Calculated properties

HSE06 gives TiAgF6 (P-1, No. 2) (remark: the magnetic order is undecided) a net magnetization of 0.00 μB/atom. revPBE predicts that full-Heusler VRu2Si (remark: in its own antiferromagnetic order) has a net magnetization of 0.00 μB/atom. HSE06 gives Mn2Cd2SSe3 (P1, No. 1) (-1.2% uniaxial strain along [001]) a net magnetization of 0.00 μB/atom. r2SCAN gives AlMn8V3 (P3m1, No. 156) a net magnetization of 0.22 μB/atom. LDA predicts that D019 MoCo3 (P63/mmc) (-0.5% biaxial strain in the (0001) plane) has a net magnetization of 0.00 μB/atom. r²SCAN+rVV10 predicts that Sn4Rb3Cl12 (Im-3, No. 204) has a net magnetization of 0.00 μB/atom. r2SCAN gives AcN (Fm-3m) a net magnetization of 0.00 μB/atom. r2SCAN predicts that ScBa2O4 (I4/mmm, No. 139) has a net magnetization of 0.14 μB/atom. HSE06 gives RuW (Pm-3m, No. 221) (on the lattice of TiRu) a net magnetization of 0.69 μB/atom. r2SCAN predicts that Co11W2Ta2Sc4 (R-3m, No. 166) has a net magnetization of 0.00 μB/atom. r²SCAN+rVV10 predicts that La6As5 (C2/m, No. 12) has a net magnetization of 0.09 μB/atom. r2SCAN predicts that GaCoLa (Pnma, No. 62) has a net magnetization of 0.00 μB/atom.